With PBEsol, we obtain for SrPbAs in Cmcm a unit-cell volume of 337.8 Å³ and a number of formula units Z of 4. Calculations on Tm2SiO5 in C2/c with HSE06 yield a unit-cell volume (Z = 8) of 826.2 Å³ and a volume per atom of 12.91 Å³. Calculations on PtTeO4 in I-4 with PBEsol yield a unit-cell volume of 180.8 Å³ and a number of formula units Z of 2. Calculations on AgMoF8 in P4/n with r2SCAN+U yield a unit-cell volume of 433.8 Å³ and a number of formula units Z of 2. With revTPSS, we obtain for Zr2Ga in I4/mcm a unit-cell volume of 239.0 Å³ and a number of atoms in the cell of 12. With HSE06+D3, we obtain for AlSiTe3 in R-3 a unit-cell volume (hexagonal axes, 30 atoms) of 802.2 Å³. With PBEsol, we obtain for Ca4Zr3O10 in I4/mmm a unit-cell volume of 473.0 Å³, a number of atoms in the cell of 34 and a volume per atom of 13.91 Å³. With r2SCAN, we obtain for Zr6CuAg in I4/mmm a unit-cell volume (Z = 2) of 335.8 Å³. With LDA, we obtain for Sc3BiO in Pm-3m a unit-cell volume (5 atoms) of 84.46 Å³. Calculations on RaB2O4 in Pnnm with r2SCAN+rVV10 yield a unit-cell volume of 346.9 Å³ and a number of formula units Z of 4. Calculations on Mg3Hg3Se5Te in P3m1 with r2SCAN yield a unit-cell volume of 347.1 Å³, a number of formula units Z of 1 and a volume per atom of 28.92 Å³. Calculations on V2W6Sn in Immm with r2SCAN yield a unit-cell volume (Z = 2) of 286.2 Å³ and a volume per atom of 15.90 Å³. With LDA, we obtain for Na2CoGaO4 in P-3m1 a unit-cell volume (8 atoms) of 75.71 Å³. With PET-MAD-S 1.6 (machine-learned potential), we obtain for LaYCuZn in F-43m a unit-cell volume of 374.2 Å³ and a number of atoms in the cell of 16. With HSE06, we obtain for monoclinic Cu2GeS3 in Cc a unit-cell volume (Z = 4) of 445.4 Å³. Calculations on Cu2ZnGeTe4 in C2 with PBEsol yield a unit-cell volume of 427.5 Å³ and a number of atoms in the cell of 16.